1. Tl2Sr3Br8 (space group C2/m): r²SCAN+rVV10 V_zz(Tl) -3.53 ×10²¹ V/m², EFG asymmetry parameter η at the Tl site 0.48
2. ordered Sr0.5Ca0.5Se (space group P4/nmm): r²SCAN+rVV10 E(VB) − E(VB−1) 0.00 eV